DFT-r2SCAN gives CaOHCl (space group P6_3mc) a bulk modulus K of 46 GPa. DFT-r2SCAN predicts that URh2Rb2S6 (space group C2/m) has a hole effective mass along the b axis of 11 m0 and a hole effective mass along [100] of 27 m0. r²SCAN + SOC predicts that SnHgK2S4 (space group C2) has a r2SCAN E_g w/ SOC of 2.17 eV. DFT-HSE06 predicts that Mo2Ta2GeSi (space group P4mm) has an average DOS within approximately ±0.2 eV of the Fermi level of 0.593 states/eV per atom. rVV10 gives VMoSe4 (space group P-6m2) (at the lattice parameters of MoVS4) a wavenumber of the lowest-lying optical phonon at the Brillouin zone centre (negative if imaginary) of 41.75 cm-1. GW (G0W0 from HSE06) gives TiAg3NaS4 (space group P-43m) a calculated direct gap E_g,dir of 3.389 eV. r²SCAN+rVV10 predicts that Au2NiSb6 (space group P-31m) has an average volume of nickel atoms by Bader partitioning of 15.6 Å^3, an average volume of gold atoms by Bader partitioning of 23.4 Å^3 and an average volume of antimony atoms by Bader partitioning of 26.2 Å^3. r²SCAN+rVV10 predicts that CsMgSiTe3 (space group P21/c) has a bulk modulus K of 16 GPa. SevenNet-l3i5 (machine-learned potential) predicts that the (11-20) facet of RbCsHCl (space group R3m) (6.8-Å-thick slab) has a surface energy per unit area of 0.22 J/m^2. DFT-r2SCAN gives RhNb2Si2 (space group C2/m) a second-order elastic constant C46 of 0.6 GPa. DFT-r2SCAN gives PtFe4Zr (space group F-43m) a PDOS(E_F) of zirconium 4d orbitals per eV per atom of Zr of 1.02, a PDOS(E_F) of iron 3d orbitals per eV per atom of Fe of 0.83 and a PDOS(E_F) of platinum 5d orbitals per eV per atom of Pt of 0.53. r²SCAN+U predicts that a randomly mixed alloy of In2V0.375Ti0.625O5 (space group Pna2_1) has a V/N of 11.8 Å³ per atom.